Calculated properties

With r2SCAN+D3, we obtain for SiH5F3 (space group P1, #1) a cell volume (Z = 1) of 105.0 Å³.

Calculations on chalcopyrite LiAlTe2 with PBEsol yield a cell volume (Z = 4) of 472.6 Å³ and a volume per atom of 29.54 Å³.

With LDA, we obtain for Hg2AsI (space group R3m, #160) a cell volume (hexagonal axes, 12 atoms) of 380.6 Å³.

With r2SCAN, we obtain for Sr2O5I (space group C2) a cell volume (16 atoms) of 293.5 Å³ and a volume per atom of 18.34 Å³.

Calculations on GeSi7 (space group Amm2, #38) with PET-OMAD-S (machine-learned potential) yield a cell volume of 325.1 Å³ and a number of formula units Z of 2.

With r2SCAN, we obtain for BaMgO2 (space group P4/mmm, #123) a cell volume (Z = 1) of 66.85 Å³ and a volume per atom of 16.71 Å³.

With r2SCAN+U, we obtain for NiGeO3 (space group C2/c) a cell volume (40 atoms) of 428.8 Å³ and a volume per atom of 10.72 Å³.

Calculations on BPS4 (space group I222, #23) with r2SCAN+rVV10 yield a cell volume (12 atoms) of 259.7 Å³.

Calculations on LaCrSe2Cl (space group Cmcm) with r2SCAN yield a cell volume (20 atoms) of 480.6 Å³.

Calculations on LiScS2 (space group P-3m1) with PET-OMAD-S (machine-learned potential) yield a cell volume (Z = 1) of 69.58 Å³.

Calculations on BaPdF6 (space group R-3m, #166) with r2SCAN yield a cell volume (hexagonal axes) of 347.5 Å³, a number of formula units Z of 3 and a volume per atom of 14.48 Å³.

Calculations on NaScTe2 (space group R-3m) with r2SCAN+rVV10 yield a cell volume (hexagonal axes, Z = 3) of 341.3 Å³.